DFT results

Crystal; Symmetry; Case; Method; Strain energy [meV per atom]; Tension-positive uniaxial stress [GPa]
SrMg2N2; P-3m1; -0.75% uniaxial strain parallel to [1-100]; PET-OMat-S (machine-learned potential); 0.445; -1.280